Simulation summary

formula & space group & theory & unit-cell volume [Å³] & number of atoms in the cell \\
\hline
CoPt & Pm-3m & AM05 & 25.96 & 2 \\
NaAlPH & P63mc & HSE06 & 139.3 & 8 \\